LiSbS2 (space group P3m1) was studied in MACE-MPA-0 (machine-learned potential), where its unit cell volume (Z = 1) equals 106.4 Å³.
Within PBEsol, Ag5 Cd1 Sn2 (space group Pmm2) is found to have a unit cell volume of 150.2 Å³, a number of atoms in the cell of 8 and a volume per atom of 18.77 Å³.
CsAuO (space group Cmcm) was studied in PBEsol, where its unit cell volume equals 356.8 Å³ and its number of formula units Z equals 4.
Ir1 Ni3 Y2 (space group R-3m) was studied in r²SCAN, where its unit cell volume (hexagonal axes, 18 atoms) equals 283.7 Å³ and its volume per atom equals 15.76 Å³.
Within r²SCAN, Ru1 Si1 Ta1 (space group Pnma) is found to have a unit cell volume of 175.1 Å³ and a number of formula units Z of 4.
Within r²SCAN, Br2 Cs1 Mn2 Sb1 (space group P-4m2) is found to have a unit cell volume of 202.2 Å³, a number of atoms in the cell of 6 and a volume per atom of 33.70 Å³.
Within GFN1-xTB (tight binding), Hf1 N4 Si2 (space group Pm) is found to have a unit cell volume (14 atoms) of 180.6 Å³.
Within AM05, hcp yttrium is found to have a unit cell volume of 63.12 Å³ and a number of atoms in the cell of 2.
Au2PtIn (space group I4/mmm) was studied in LDA, where its unit cell volume (8 atoms) equals 135.2 Å³.
TlW6O18 (space group P6mm) was studied in PBEsol, where its unit cell volume equals 362.8 Å³, its number of formula units Z equals 1 and its volume per atom equals 14.51 Å³.
Ca1 Sr4 Te5 (space group I4/mmm) was studied in PBEsol, where its unit cell volume equals 702.6 Å³ and its number of formula units Z equals 2.
Within r²SCAN, Pt3 Si2 Sr1 (space group P6/mmm) is found to have a unit cell volume of 105.7 Å³, a number of formula units Z of 1 and a volume per atom of 17.62 Å³.
Within GFN1-xTB (tight binding), Cl1 Cu2 I1 (space group R-3m) is found to have a unit cell volume (hexagonal axes) of 246.2 Å³, a number of formula units Z of 3 and a volume per atom of 20.52 Å³.
Within PBEsol, sodium yttrium sulfide (NaYS2) (space group R-3m) is found to have a unit cell volume (hexagonal axes, 12 atoms) of 264.7 Å³.
Within r²SCAN, Co1 Cs2 I6 K1 (space group Fm-3m) is found to have a unit cell volume (Z = 4) of 1711 Å³.
Within r²SCAN, Fe1 Hf2 Pt9 (space group P4/mmm) is found to have a unit cell volume (12 atoms) of 187.4 Å³ and a volume per atom of 15.62 Å³.